Calculated properties

Crystal & Space group & System & Theory & Result \\
\hline
antifluorite K$_2$OsBr$_6$ & - & uniaxial strain ∥ [111]: +2% & MACE-MPA-0 (machine-learned potential) & strain energy E$_s$ 0.548 meV per atom; σ (uniaxial, tension positive) 0.252 GPa \\
Ga$_4$Se$_3$S$_5$ & P1 & biaxially strained by -1.2% in the (001) plane & r²SCAN & strain energy E$_s$ 1.186 meV per atom; mean in-plane normal stress in the tension-positive convention -0.642 GPa \\